According to r2SCAN, Ca<sub>2</sub>RuIrO<sub>6</sub> (C2/m) has an electron effective mass m* of 1.80 m_e.
At the r2SCAN level, InAlO<sub>3</sub> (Pnma) shows an electron effective mass m* of 0.31 m_e.